Calculated properties

Crystal  Symmetry  Case  Theory  Result
Pt2NiTa  Pmmn  -  r²SCAN  K0 271 GPa
V2Ba3S8  R-3m  -  r2SCAN with spin–orbit coupling  intrinsic conductivity per unit relaxation time (σ/τ) at T = 900 K 0.0017 ×10¹⁸ per Ω m s
(0 0 1) In5AgLa surface  P4/mmm  terminated by half a plane of Ag over 2 In  r²SCAN  WF 4.00 eV
RbTl2SnBr5  Cmcm  -  r2SCAN+rVV10  per-atom electron population of the occupied Rb(4p) states 6.0; DOS-weighted average of E − E_VBM over occupied Rb 4p states -10.65 eV; per-atom electron population of the occupied Tl(6s) states 1.9; DOS-weighted average of E − E_VBM over occupied Tl 6s states -4.69 eV; per-atom electron population of the occupied Tl(6p) states 0.8; per-atom electron population of the occupied Sn(5s) states 1.9
CaMgCu2  R-3m  -  r²SCAN  formation energy per atom -0.05 eV atom⁻¹
IrMgEu2O6  P2_1/c  -  r²SCAN  Vzz(Mg) -0.30 ×10²¹ V/m²; EFG asymmetry (Mg) 0.72; Mg NQCC (absolute value) 1.43 MHz; Mg NQR frequency ν_NQR (highest line) 0.395 MHz
C3H3F3LiNO3S  P2_1/c  -  r2SCAN+rVV10  per-atom electron population of the occupied H(1s) states 0.6; DOS-weighted average of E − E_VBM over occupied H 1s states -4.02 eV; per-atom electron population of the occupied S(3p) states 1.4; DOS-weighted average of E − E_VBM over occupied S 3p states -5.57 eV; per-atom electron population of the occupied F(2p) states 5.1; DOS-weighted average of E − E_VBM over occupied F 2p states -5.04 eV
Ag4PtY5  P4/mmm  -  r²SCAN  per-atom electron population of the occupied Y(4d) states 2.1; Y 4d-band center vs. EF (occupied states) -2.10 eV; per-atom electron population of the occupied Pt(5d) states 9.0; Pt 5d-band center vs. EF (occupied states) -3.43 eV; per-atom electron population of the occupied Ag(4d) states 9.7; Ag 4d-band center vs. EF (occupied states) -5.23 eV